At the r2SCAN+rVV10 level, AgIn2PSe2 (I-4m2, tetragonal) shows a total spin moment per formula unit of 0.00 μB.

At the PBE level, MnTaC2 (Amm2, orthorhombic) (remark: another spin order may be lower) shows a total spin moment per formula unit of 0.88 μB.

At the HSE12 level, CoPt2Ni (P2/m, monoclinic) (remark: another spin order may be lower) shows a total spin moment per formula unit of 3.54 μB.

At the r2SCAN level, CaLu2O4 (Pnma, orthorhombic) shows a total spin moment per formula unit of 0.00 μB.

According to r2SCAN, La2Co2Zn (C2/c, monoclinic) has a total spin moment per formula unit of 0.00 μB.

According to r2SCAN, Cr8Re (I4/mmm, tetragonal) has a total spin moment per formula unit of 0.00 μB.

According to r2SCAN, LiMn2TeO6 (Pc) has a total spin moment per formula unit of 0.00 μB.

According to r2SCAN+rVV10, LuNbO4 (Cmm2, orthorhombic) has a total spin moment per formula unit of 0.00 μB.